DFT results

When DyNi(SO₄)(OH)₃ (space group Pnma) is calculated with r2SCAN+U, the total magnetization excluding 4f moments is 0.00 μB per formula unit.

When Tb2Ti3Si4 (space group P41212) is calculated with DFT (r2SCAN), the total magnetization excluding 4f moments is 1.43 μB per formula unit, the magnetization excluding 4f moments is 0.10 T and the spin polarization P at EF (%, excl. 4f moments) is -7.

When Ho₂FeGa₈ (space group P4/mmm) is calculated with DFT (r2SCAN), the total magnetization excluding 4f moments is 0.00 μB per formula unit.

We ran DFT (r2SCAN) on Nd₃VO₄Se₃ (space group Pm) and found that its total magnetization excluding 4f moments is 2 μB per formula unit and its magnetization excluding 4f moments is 0.11 T.